Q: What does r²SCAN+D3(BJ) give for RbVOCl4 (C2)?
A: The unit-cell volume is 337.9 Å³, the number of atoms in the cell is 14 and the volume per atom is 24.13 Å³.

Q: What does PBE0 give for Ba23Sr6ZnO30 (P1)?
A: The unit-cell volume is 1214 Å³ and the number of atoms in the cell is 60.

Q: What does MACE-MPA-0 (machine-learned potential) give for CaGeAs2O8 (C2/m)?
A: The unit-cell volume is 317.2 Å³ and the number of formula units Z is 2.

Task: estimate the DFT-r2SCAN result for PdCr2Se4 (Fd-3m).
Answer: unit-cell volume 1160 Å³, number of atoms in the cell 56 and volume per atom 20.72 Å³

Q: What does Stillinger-Weber (force field) give for ordered Hg0.2Zn0.8Se0.2Te0.8 (R3m)?
A: The unit-cell volume (hexagonal axes, 30 atoms) is 843.1 Å³ and the volume per atom is 28.10 Å³.

Q: What does DFT (LDA) give for Cd2PbSe2Te (P3m1)?
A: The unit-cell volume (Z = 1) is 189.3 Å³ and the volume per atom is 31.55 Å³.

Q: What does DFT-r2SCAN give for Mn2Si (Pnma)?
A: The unit-cell volume is 148.6 Å³ and the number of atoms in the cell is 12.

Q: What does DFT-r2SCAN give for Pd3Te (I-4)?
A: The unit-cell volume (32 atoms) is 556.8 Å³.

Q: What does DFT-r2SCAN give for Ti3CuS (Cmcm)?
A: The unit-cell volume is 311.0 Å³ and the number of formula units Z is 4.

Q: What does DFT-HSE06 give for HfPd (P21/m)?
A: The unit-cell volume (4 atoms) is 74.27 Å³.

Task: estimate the SevenNet-0 (machine-learned potential) result for YNiAl4Ge2 (R-3m).
Answer: unit-cell volume (hexagonal axes) 450.3 Å³ and number of atoms in the cell 24

Q: What does optB86b-vdW give for RbInS2 (C2/c)?
A: The unit-cell volume is 1898 Å³ and the number of atoms in the cell is 64.

Q: What does PET-MAD-S 1.6 (machine-learned potential) give for GaAlBN3 (P3m1)?
A: The unit-cell volume (12 atoms) is 111.1 Å³ and the volume per atom is 9.258 Å³.

Q: What does DFT-r2SCAN give for CoIrSn4 (P4/mmm)?
A: The unit-cell volume is 122.7 Å³ and the number of formula units Z is 1.

Q: What does MACE-MPA-0+D3(BJ) (machine-learned potential) give for HfSiO4 (I4_1md)?
A: The unit-cell volume (24 atoms) is 243.1 Å³ and the volume per atom is 10.13 Å³.

Q: What does DFT-r2SCAN give for HfTa3 (Fm-3m)?
A: The unit-cell volume (Z = 4) is 302.0 Å³.

Q: What does DFT-PBEsol give for K2WCl6 (Fm-3m)?
A: The unit-cell volume (Z = 4) is 909.9 Å³.

Task: estimate the DFT-r2SCAN result for Y4RuSe3 (Cmmm).
Answer: unit-cell volume (16 atoms) 391.3 Å³

Task: estimate the DFT-PBEsol result for Hg3STeSe (P2_1).
Answer: unit-cell volume (Z = 2) 352.1 Å³ and volume per atom 29.34 Å³

Task: estimate the r²SCAN+D4+SOC result for Ca3NP (P6_3/mmc).
Answer: unit-cell volume (10 atoms) 209.7 Å³

Task: estimate the vdW-DF-cx result for WOCl4 (I4).
Answer: unit-cell volume 259.6 Å³ and number of atoms in the cell 12

Q: What does r²SCAN+rVV10 give for TiPtAg2 (P21/m)?
A: The unit-cell volume is 129.2 Å³ and the number of atoms in the cell is 8.

Q: What does DFT-r2SCAN give for Li2Mg3SnB4 (P-3m1)?
A: The unit-cell volume (Z = 1) is 140.2 Å³.

Q: What does vdW-DF3-opt2 give for Y2ThC2 (P-3m1)?
A: The unit-cell volume is 107.3 Å³ and the number of formula units Z is 1.